Calculated properties

| Formula | Symmetry | Theory | Result |
|---|---|---|---|
| NaYSe$_{2}$ | Fd$\bar{3}$m, No. 227 | PBE | calculated minimum direct energy gap 1.78 eV |
| strontium thiocyanate | C2/m, No. 12 | HSE06 | calculated minimum direct energy gap 4.55 eV |
| FeOCl·2H$_{2}$O | Pmmn, No. 59 | r2SCAN+U+rVV10 | calculated minimum direct energy gap 2.39 eV |
| KAcS$_{2}$ | R$\bar{3}$m, No. 166 | HSE06 | calculated minimum direct energy gap 3.92 eV |
| BiRuTcO6 | R3 | r2SCAN | calculated minimum direct energy gap 0.45 eV |
| Br4 Cl3 Mo2 Rb1 | C2, no. 5 | r2SCAN+rVV10 | calculated minimum direct energy gap 2.02 eV |
| zirconium phosphite | P$\bar{3}$m1, No. 164 | HSE06 | calculated minimum direct energy gap 6.08 eV |
| SnSi$_{3}$S$_{8}$ | P1, No. 1 | r2SCAN+rVV10 | calculated minimum direct energy gap 3.01 eV |
| CsBrClF | P4mm | HSE06 | calculated minimum direct energy gap 3.73 eV |
| Ba$_{2}$HgCdTe$_{4}$ | I$\bar{4}$2m, No. 121 | HSE06 | calculated minimum direct energy gap 1.78 eV; crystal density 6.79 g/cc; signed distance to the hull of all other phases (positive above) 68 meV/atom |
| Li$_{2}$CrF$_{4}$ | P4/mcc, No. 124 | r2SCAN+U | calculated minimum direct energy gap 3.13 eV |
| Se$_{6}$Br$_{3}$Cl | P1, No. 1 | HSE06 | calculated minimum direct energy gap 2.29 eV |
| lithium ozonide | P4$_{2}$/ncm, No. 138 | r2SCAN | calculated minimum direct energy gap 1.88 eV |
| CuAu3S4 | C2/m | r2SCAN+rVV10 | calculated minimum direct energy gap 0.95 eV |
| ThCu$_{2}$P$_{2}$ | P$\bar{3}$m1, No. 164 | r2SCAN+rVV10 | calculated minimum direct energy gap 0.66 eV; calculated band gap in the presence of spin-orbit coupling 0.16 eV |
| ammonium lanthanum sulfate | P2$_{1}$/m, No. 11 | HSE06 | calculated minimum direct energy gap 7.62 eV |